DFT results

Compound, Symmetry, System, Method, Remark, Result
Hf2Rh2SbAs, Pm, -, r2SCAN shifted to the HSE06 gap, -, calculated excess of the optical onset over the energy gap 0.04 eV; absorption threshold for vertical transitions at α = 10 μm⁻¹ 2.25 eV; optical absorption coefficient for vertical transitions at a wavelength of 589 nm 8.4 per μm; theoretical maximum power conversion efficiency of a 0.5 μm thick solar cell from direct absorption 31.9 %
Mn3O4F2, P-1, -, r2SCAN+U, -, elastic stiffness C11 280 GPa; elastic stiffness C12 147 GPa; elastic stiffness C13 141 GPa; elastic stiffness C22 266 GPa; elastic stiffness C23 114 GPa; elastic stiffness C33 359 GPa
Zr3Cu2, P4/mmm, -, DFT (r2SCAN), -, plasma energy ħω_p 3.69 eV; √⟨v_F²⟩ 3.90 ×10⁵ m/s; interconnect figure of merit ρλ 15.2 ×10⁻¹⁶ Ω m²; minimum unscreened plasma frequency 2.72 eV; Drude plasma energy (maximum over directions) 4.09 eV; product of resistivity and electron mean free path along the most favourable axis 12.1 ×10⁻¹⁶ Ω m²
Na5CuO2(CO3), No. 25, -, DFT (r2SCAN), -, "a-axis hole mass m_h,a 6.6 mₑ"
Ag3GeTe4, No. 121, -, r2SCAN+rVV10, -, Ge–Te nearest-neighbor distance 2.61 angstrom; Ag–Te nearest-neighbor distance 2.73 angstrom
KLiCuBr3, No. 12, -, r2SCAN+rVV10, -, conduction-band effective mass 0.39 mₑ
Nd2PbO, P4/nmm, -, hybrid DFT (HSE06), 4f levels left out, calculated E_g 0.00 eV
CaFeP, P4/nmm, -, r2SCAN+rVV10, -, magnetization M 0.99 μB per atom
Na2BaSiO4, No. 121, -, r2SCAN with spin–orbit coupling, -, energy separation of the spin-split valence bands 0.00 meV; spin-splitting energy ΔE (CB) 0.00 meV
K4Sc3PaS8, No. 166, -, DFT (r2SCAN), -, DOS at E_F with SOC 0.52 per eV per atom
BaSr2As4, Fdd2, at 600 K, r2SCAN+rVV10, -, "κ_L,a 0.79 W/m-K; lattice thermal conductivity κ_l in the b direction 0.80 W/m-K; κ_lat (c axis) 0.68 W/m-K"
Li2InAlSe2S2, No. 5, -, MACE-MPA-0 (machine-learned potential), without LO-TO splitting, highest Γ-point phonon frequency 408 cm-1